Crystal, Symmetry, Theory, Remark, Bulk-to-shear modulus ratio, Compressional wave velocity [km s⁻¹], Transverse acoustic velocity [km s⁻¹], v_m [km s⁻¹], T_D [K], Minimum lattice contribution to the thermal conductivity [W m-1 K-1]
rhombohedral Y3Mg2TiS8, "R-3m, #166", r2SCAN, -, 2.54, 5.79, 2.94, 3.30, 343, 0.79
tetragonal Hf4FeZn3, "P4/mmm, #123", r2SCAN, "metallic, and in good metals electrons carry most of the heat", 2.28, 4.16, 2.19, 2.45, 282, 0.71
monoclinic IrPTe, "P21/c, #14", r2SCAN, -, 1.58, 5.31, 3.11, 3.45, 383, 0.89
orthorhombic VOBr (vanadium(III) oxybromide), "Pmmn, #59", r²SCAN+U+rVV10, -, 1.59, 4.26, 2.49, 2.76, 314, 0.75
monoclinic BaMgIn11, "C2/m, #12", r2SCAN, "metallic, and in good metals electrons carry most of the heat", 4.98, 2.73, 1.09, 1.23, 121, 0.30
orthorhombic CsCoCl3·2H2O, "Pcca, #54", r²SCAN+U, -, 2.18, 3.33, 1.77, 1.98, 231, 0.59
Ba7Ir(BO3)6, R-3, r2SCAN, -, 2.36, 4.60, 2.39, 2.68, 326, 0.87
monoclinic La6Ir2Te3Se, "C2/m, #12", r²SCAN+rVV10, "metallic, and in good metals electrons carry most of the heat", 2.24, 3.66, 1.94, 2.17, 206, 0.43
Cu3ZrSe4, P-43m, r2SCAN, "metallic, and in good metals electrons carry most of the heat", 2.01, 3.19, 1.74, 1.94, 203, 0.46
tetragonal CsRbS, "P4/nmm, #129", r²SCAN+rVV10, -, 2.53, 2.82, 1.43, 1.61, 139, 0.27
cubic Sr4GeP4, "P-43n, #218", r²SCAN+rVV10, -, 1.62, 5.09, 2.97, 3.29, 326, 0.68
tetragonal W2AlGe3, "P4mm, #99", r2SCAN, "metallic, and in good metals electrons carry most of the heat", 1.34, 5.79, 3.54, 3.91, 472, 1.2